HSE06 gives CoAs2O6 (space group P-31m) a cell volume of 89.10 Å³, a number of formula units Z of 1 and a volume per atom of 9.900 Å³.
r²SCAN+rVV10 gives MoTe2 (space group P63mc) a cell volume of 152.7 Å³ and a number of atoms in the cell of 6.